Computed values

[r²SCAN] half-Heusler SnNiTh: conduction-band effective mass = 0.40 m₀
[GGA-PBEsol] monoclinic ordered In₀.₆Sc₀.₄N (C2/m, No. 12), +2% uniaxial strain along [001]: conduction-band effective mass = 0.18 m₀
[GGA-PBEsol] CaBiO2Br (C2/m): conduction-band effective mass = 0.49 m₀
[GGA-PBEsol] orthorhombic Al₂BN₂P (Imm2, No. 44): conduction-band effective mass = 0.32 m₀
[r²SCAN] orthorhombic potassium silver plutonium sulfide (KAgPu₂S₄) (Cmcm, No. 63): conduction-band effective mass = 6.20 m₀
[r2SCAN+U] rhombohedral cesium manganese tin oxide (Cs₂MnSn₃O₈) (R3m, No. 160): conduction-band effective mass = 0.40 m₀
[r2SCAN+U] orthorhombic chromium vanadium oxide (CrVO₅) (Pnma, No. 62): conduction-band effective mass = 3.90 m₀
[r²SCAN] orthorhombic TeO₃ (Pnna, No. 52): conduction-band effective mass = 0.45 m₀